First-principles data

Na3Ca2EuBiSb2 (Amm2) by r2SCAN+U → mean local plus induced spin moment per Eu atom 6.98 μB
Ba2CuTaO6 (Fm-3m) by r²SCAN → mean local plus induced spin moment per Cu atom 1.71 μB
Y3Co2Zn4 (C2/m) by r²SCAN → mean local plus induced spin moment per Co atom 1.06 μB
Na2CaNiF6 (P2_1/c) by r2SCAN+U → mean local plus induced spin moment per Ni atom 2 μB
LaNiF5 (C2/c) by r2SCAN+U → mean local plus induced spin moment per Ni atom 2 μB
Zn3MnS4 (P-43m) by r²SCAN → mean local plus induced spin moment per Mn atom 5 μB
FrEuI3 (Cmcm) by r2SCAN+U → mean local plus induced spin moment per Eu atom 6.95 μB
MnFe2 (Cmcm) by r²SCAN → mean local plus induced spin moment per Mn atom 3.69 μB